First-principles data

LaAuGe (P63mc, No. 186) by r2SCAN meta-GGA -> unit-cell volume 143.5 Å³, number of atoms in the cell 6, volume per atom 23.91 Å³
LiO2 (Pbca, No. 61) by MACE-MPA-0 (machine-learned potential) (remark: doubtful: it relaxed to a cell whose proportions differ from the given one's by over 8%) -> cell volume (Z = 8) 246.6 Å³
In5GaAs3Bi3 (P3m1) by DFT (PBEsol) -> unit cell volume 382.6 Å³, number of atoms in the cell 12, volume per atom 31.88 Å³
Ag2ZnSnS4 (I-42m) by N12-SX -> cell volume V 367.7 Å³, number of formula units Z 2, volume per atom 22.98 Å³
shandite-type Ni3In2Se2 by PET-OMAD-S (machine-learned potential) -> unit cell volume (hexagonal axes) 348.2 Å³, number of atoms in the cell 21, volume per atom 16.58 Å³
FeRhIr2 (P4/mmm, No. 123) by r2SCAN meta-GGA -> conventional cell volume (4 atoms) 54.28 Å³, volume per atom 13.57 Å³
Sc3Rh4In (R-3m, No. 166) by r2SCAN meta-GGA -> unit cell volume (hexagonal axes, Z = 3) 394.1 Å³
Tl3SeO4F (I4/mcm, No. 140) by DFT (PBEsol) -> unit cell volume 655.5 Å³, number of formula units Z 4
Au6ZnGa (P-6m2) by SOGGA11 -> volume of the conventional unit cell 135.4 Å³, number of formula units Z 1
CdZnTe2 (R3m, No. 160) by vdW-DF-C09 -> cell volume (hexagonal axes) 383.9 Å³, number of formula units Z 3
Cu4C4N4Se3S (R3m, No. 160) by DFT (PBEsol) -> cell volume (hexagonal axes, 48 atoms) 886.8 Å³, volume per atom 18.47 Å³
Bi2Te2Se (P21/m, No. 11) by r2SCAN meta-GGA -> unit cell volume (Z = 2) 341.3 Å³, volume per atom 34.13 Å³